r2SCAN+U run on EuCmZrVO6 in Cm finished: unit cell volume (20 atoms) = 256.0 Å³
r2SCAN meta-GGA run on brannerite-type MgO₆V₂ in #12 finished: unit cell volume = 202.1 Å³, number of atoms in the cell = 18
SevenNet-0 (machine-learned potential) run on stishovite (O₂Si) finished: unit cell volume = 48.21 Å³, number of formula units Z = 2
r2SCAN meta-GGA run on HfNbRu2 in P4/mmm finished: unit cell volume = 65.16 Å³, number of atoms in the cell = 4, volume per atom = 16.29 Å³
r2SCAN meta-GGA run on NiNb2N4 in P1 finished: unit cell volume = 80.01 Å³, number of atoms in the cell = 7
DFT (PBEsol) run on AgNiZr₂ in #225 finished: unit cell volume = 284.2 Å³, number of formula units Z = 4
HSE06 hybrid DFT run on Sc4LiMg in P-1 finished: unit cell volume (12 atoms) = 281.7 Å³, volume per atom = 23.47 Å³
MACE-MPA-0 (machine-learned potential) run on AuCu₇ in #225 finished: unit cell volume = 412.6 Å³, number of atoms in the cell = 32